According to r2SCAN+rVV10, PtS6Te2 (C2/m, monoclinic) has a formation energy per atom of -0.08 eV/atom.
At the r2SCAN level, Ti3NbC2 (R-3m) shows a formation energy per atom of -0.67 eV/atom.
According to r2SCAN+rVV10, C13H16N2O3 (P-1, triclinic) has a formation energy per atom of -0.26 eV/atom.
According to r2SCAN, Sc5Pt3 (P4/ncc) has a formation energy per atom of -1.09 eV/atom.
According to r2SCAN, Al8Au4CaSi (P4mm, tetragonal) has a formation energy per atom of -0.52 eV/atom.
At the HSE06 level, FeB-type LaSi shows a formation energy per atom of -0.83 eV/atom. In experiments on LaSi (Pnma), the formation enthalpy is -130 kJ/mol (298 K).
At the r2SCAN level, LiO6SbTe (P-31c, trigonal) shows a formation energy per atom of -1.45 eV/atom.
According to r2SCAN, Co2Ge3Sc2 (Cmcm, orthorhombic) has a formation energy per atom of -0.57 eV/atom.
According to r2SCAN, ScHf2N3 (P-3m1) has a formation energy per atom of -2.04 eV/atom.
At the r2SCAN+SOC level, As2BaMg2Sb2Sr3 (Cm, monoclinic) shows a formation energy per atom of -1.20 eV/atom.
At the r2SCAN+rVV10 level, C6H6S5 (P2_1/c, monoclinic) shows a formation energy per atom of 0.06 eV/atom.
At the RPA@r2SCAN level, Hf4AuAsO2 (P-6m2) shows a formation energy per atom of -1.42 eV/atom.
According to HSE06, K2SrTaNb5Cl18 (P1) has a formation energy per atom of -1.69 eV/atom.
At the r2SCAN+U+rVV10 level, Cl6MgTlV (C2/c, monoclinic) shows a formation energy per atom of -1.63 eV/atom.
According to LDA, Pd3Pt3ScY5 (Imm2, orthorhombic) (remark: doubtful: it includes the strain energy of another functional's geometry) has a formation energy per atom of -1.03 eV/atom.
At the r2SCAN+rVV10 level, PbSe4Sn3 (Cmmm, orthorhombic) shows a formation energy per atom of -0.49 eV/atom.